First-principles data

- Ca₈PdN₄ [F-43m, #216]: r2SCAN number of interstitial electrons per formula unit 0.77
- magnesium orthotitanate [P4₁22, #91], native magnesium interstitial (Mgᵢ): r²SCAN with HSE06 band edges (remark: further charges may be stable) 300 K emission peak width (FWHM) for capture of a VBM hole by the +1 charge state 0.68 eV
- Fe₃Al₂Si₃ [P-1, #2], electrons as charge carriers: r²SCAN + SOC (remark: The undoped crystal's own electrons and holes change the coefficient by 10 μV/K or more up to 10¹⁸ per cm³ at 300 K, up to 10²⁰ at 600 K and up to 10²¹ at 900 K, and the second set's often at heavier doping and lower temperature too. Those values, of which some even have their sign reversed, hang on the gap, and on giving electrons and holes the same relaxation time. HSE06 gives these bands a gap of 1.00 eV) Seebeck coefficient at 900 K and a carrier concentration of 1e+18 cm⁻³ 190 uV/K, Seebeck coefficient at 900 K and a carrier concentration of 1e+19 cm⁻³ 179 uV/K, Seebeck coefficient at 900 K and a carrier concentration of 1e+20 cm⁻³ 18 uV/K, Seebeck coefficient at 900 K and a carrier concentration of 1e+21 cm⁻³ -246 uV/K
- triclinic HfZrO₄(110) [baddeleyite (110)] on top of monoclinic Sc₂Si₂O₇(110): r²SCAN+rVV10 W_sep 1.66 J/m², minimum interfacial distance 2.05 Å, potential step due to the interface dipole -1.10 eV
- La2Mn2O7 [Fd-3m]: HSE06 electronic dielectric constant 6.73, optical index n 2.59, birefringence magnitude 0.000, below-bandgap Fresnel reflectance 0.197, αe 21.3 Å³ per formula unit
- Sr₄Au₂N [I4/mmm, #139]: HISS calculated E_gap 0.00 eV
- Y3Fe8Ni [R-3m], neutral Ni-on-Fe antisite (7-fold site), 36-atom cell: r2SCAN DOS within ~0.4 eV of EF 0.682 states/eV per atom, spin polarization P close to the Fermi level -47.15 %, total magnetization of the cell 53.95 Bohr magnetons, maximum atom-resolved spin moment 2.791 Bohr magnetons
- CaSnP₄O₁₂ [C2/c, #15]: r2SCAN energy separation ΔE to the next valence band 0.14 eV
- Sr2InSi2 [Cmmm]: r2SCAN imaginary part of the interband dielectric function at 3 eV 10, imaginary part of the interband dielectric function at 5 eV 5.0
- hafnium ditelluride [Fd-3m, #227]: r²SCAN+rVV10 volumetric mass density 7.72 g/cm^3, decomposition energy ΔEd (compound minus competing phases) 21 meV atom⁻¹, energy of cohesion 4.86 eV/atom, electronic DOS g(EF) 0.05 per eV per atom
- Sc₅AuSb₂ [Pbam, #55]: r2SCAN mean Bader effective charge QB of Sc 1.40 e, mean Bader effective charge QB of Au -2.69 e, mean Bader effective charge QB of Sb -2.15 e
- cubic Cs(110) on top of cubic LaZn(110): r²SCAN+rVV10 W_sep 0.57 J/m², minimum interfacial distance 3.67 Å, contact potential difference Φ(Cs) − Φ(LaZn) -1.03 eV
- TiNbSe [P4/nmm, #129], nanosheet, 1 monolayer: rVV10 cleavage energy 0.56 J/m²
- Li2TaNbO4 [Pmma]: r²SCAN+rVV10 formation energy per atom -2.59 eV/atom
- epsilon-iron monosilicide: r²SCAN+rVV10 cell volume per atom 10.9 Å³/atom
- La₂Hf₂O₇ glass, titanium on the hafnium site (Ti_{Hf}), site-averaged: HSE06 (remark: this method missed its lab check; a learned potential made the glass) vertical trap level above the valence band edge for q = +1 → 0 2.52 eV, EC − Et, vertical transition +1 → 0 2.80 eV, vertical trap level above the valence band edge for q = 0 → -1 5.17 eV, EC − Et, vertical transition 0 → -1 0.16 eV, vertical trap level above the valence band edge for q = -1 → 0 2.62 eV, EC − Et, vertical transition -1 → 0 2.71 eV